{"compound": "tetragonal Yb₃Ag₂", "space_group": "P4/mbm", "method": "r2SCAN meta-GGA", "reflectance (450 nm) [%]": 66, "reflectance (550 nm) [%]": 69, "reflectance (633 nm) [%]": 68, "reflectance (650 nm) [%]": 69}
{"compound": "HfV2B6", "space_group": "P6/mmm", "method": "PBEsol+DMFT", "largest lasting moment of a d shell in the paramagnet [μB]": 0.236, "largest instantaneous moment of a d shell [μB]": 1.796, "mass enhancement of the quasiparticles": 1.231}